compound	symmetry	case	method	result
C8H6N2O4	C222_1	-	r2SCAN+rVV10	shear modulus 6.1 GPa; modulus of elasticity in tension 16.4 GPa; Poisson ratio 0.34; density ρ 1.73 g/cm3; bulk modulus −V(∂P/∂V) 16.3 GPa; elastic anisotropy index Aᵁ 3.0
Hg2ZnS3	Cmc2_1	substitutional Li on the Zn site	HSE	trap level E_t − E_v (+1/-1) 0.41 eV; trap depth E_c − E_t (+1/-1) 0.85 eV